crystal, symmetry, system, method, result
ordered Mg₀.₂₅Cd₀.₇₅Te, "Amm2, no. 38", Al(Mg), HSE06, (1+/0) CTL above the VBM 1.90 eV; (1+/0) CTL below the CBM 0.02 eV
Sr₂CaN, "Immm, no. 71", -, r2SCAN+rVV10, mean imaginary part of the interband dielectric function from 800 to 2500 nm 6.7
Sc₆Cu₅, "Immm, no. 71", -, r²SCAN, lightness in the CIE L*a*b* color space 71; CIELAB red-green coordinate a* 4; CIELAB b* 10; C* 11
Ge₃As₄, "Fd3̄m, no. 227", -, PET-OMat-S (machine-learned potential), "longitudinal sound speed in the polycrystalline material 3.692 km/s; speed of sound (shear waves, polycrystal) 1.533 km/s; elastic Debye temperature θD 181.3 K"